| compound | space group | theory | result |
|---|---|---|---|
| TaHfTe | P4/nmm, tetragonal | optB86b-vdW | volume of the unit cell 136.5 Å³; number of atoms in the cell 6 |
| CsHg2TlTe2Se2 | C2 | r2SCAN | volume of the unit cell (16 atoms) 627.9 Å³ |
| PbSnO3 | P4mm | PET-MAD-S 1.6 (machine-learned potential) | volume of the unit cell (Z = 1) 68.93 Å³ |
| TiMnRu2 | P4/mmm | r2SCAN | volume of the unit cell 55.60 Å³; number of atoms in the cell 4 |
| ZnPtGe | F-43m, cubic | r2SCAN | volume of the unit cell 207.1 Å³; number of atoms in the cell 12 |
| BFN (Ba2FeNbO6) | Pmm2, orthorhombic | PET-OMat-S (machine-learned potential) | volume of the unit cell 140.2 Å³; number of formula units Z 1; volume per atom 14.02 Å³ |
| 2H-gallium(III) arsenide | - | PBE | volume of the unit cell (Z = 2) 95.93 Å³ |
| Cu4Mg2Ca3 | C2/m, monoclinic | r2SCAN | volume of the unit cell (Z = 2) 395.1 Å³; volume per atom 21.95 Å³ |
| NaNCO | R3m | PBEsol | volume of the unit cell (hexagonal axes) 170.2 Å³; number of formula units Z 3 |
| HfSrSi3O9 | P-6c2, hexagonal | BLYP | volume of the unit cell (28 atoms) 399.2 Å³ |
| Ru3MnSr2Ge4 | C2, monoclinic | PBE | volume of the unit cell 414.6 Å³; number of formula units Z 2; volume per atom 20.73 Å³ |
| ordered Mg0.2Hg0.8Se | I-4m2, tetragonal | r²SCAN+rVV10 | volume of the unit cell 567.6 Å³; number of atoms in the cell 20 |
| NbMoS4 | Cmmm, orthorhombic | PET-OMat-S (machine-learned potential) | volume of the unit cell 234.3 Å³; number of atoms in the cell 12 |
| Sr5Cr3F19 | P1 | r²SCAN+U | volume of the unit cell 739.8 Å³; number of formula units Z 2; volume per atom 13.70 Å³ |
| RuCoW8Ta10 | I4/mmm, tetragonal | r2SCAN | volume of the unit cell 658.3 Å³; number of atoms in the cell 40 |
| LaRhAl4Si2 | I4mm | r2SCAN | volume of the unit cell 292.3 Å³; number of atoms in the cell 16; volume per atom 18.27 Å³ |
| HfCo2Si2 | I4/mmm, tetragonal | OFR2 | volume of the unit cell 129.4 Å³; number of atoms in the cell 10 |
| Ge6TeSe5 | Cm, monoclinic | r2SCAN | volume of the unit cell 589.7 Å³; number of atoms in the cell 24; volume per atom 24.57 Å³ |
| Ca2TiTcO6 | P21/c | r²SCAN+U | volume of the unit cell (Z = 2) 228.0 Å³ |
| K19InSnC11N22 | P1, triclinic | r²SCAN+rVV10 | volume of the unit cell (54 atoms) 975.2 Å³; volume per atom 18.06 Å³ |
| Ge11Sn5 | P3m1 | PET-MAD-S 1.6 (machine-learned potential) | volume of the unit cell 429.7 Å³; number of formula units Z 1 |
| Ga2BaTe4 | P4/nbm, tetragonal | WC | volume of the unit cell 475.5 Å³; number of formula units Z 2 |
| HfNb3O8 | Pmmm, orthorhombic | r2SCAN | volume of the unit cell 143.9 Å³; number of atoms in the cell 12 |
| Au2CuSn | P4/mmm | r²SCAN+rVV10 | volume of the unit cell 68.62 Å³; number of formula units Z 1 |